Crystal & Space group & Functional & Result \\
\hline
CdSb$_2$S$_4$ & C2/m & r2SCAN+rVV10 & conventional cell volume 688.0 Å³; number of atoms in the cell 28; volume per atom 24.57 Å³ \\
ZrAsSe & Immm & optB88-vdW & conventional cell volume 250.5 Å³; number of formula units Z 4 \\
Nb$_4$Ti$_2$CN$_5$ & P3m1 & DFT-HSE06 & conventional cell volume 125.5 Å³; number of atoms in the cell 12 \\
Na2TcFCl5 & I4mm & r2SCAN+SOC & conventional cell volume 406.7 Å³; number of atoms in the cell 18 \\
cubic perovskite RbZnF3 & Pm-3m & DFT-PBEsol & conventional cell volume (5 atoms) 69.13 Å³ \\
C15 Ni$_2$Ca & - & vdW-DF-cx & conventional cell volume (24 atoms) 351.8 Å³ \\
V$_2$W$_2$O$_{11}$ (vanadium tungsten oxide) & R-3m & r2SCAN+D4 & conventional cell volume (hexagonal axes, 45 atoms) 626.4 Å³ \\
Cu2Sb & P4/nmm & rSCAN & conventional cell volume 96.90 Å³; number of atoms in the cell 6 \\
V-Ni compound V$_7$Ni & I4/mmm & r2SCAN+rVV10 & conventional cell volume 203.5 Å³; number of formula units Z 2 \\
In$_3$AlP$_2$Sb$_2$ & Fmm2 & PET-MAD-S 1.6 (machine-learned potential) & conventional cell volume 914.9 Å³; number of formula units Z 4 \\
MoNbS4 & Cmmm & DFT-PBE & conventional cell volume (Z = 2) 235.9 Å³; volume per atom 19.66 Å³ \\
fully lithiated graphite (LiC$_6$) & - & DFT-PBEsol & conventional cell volume (7 atoms) 58.82 Å³ \\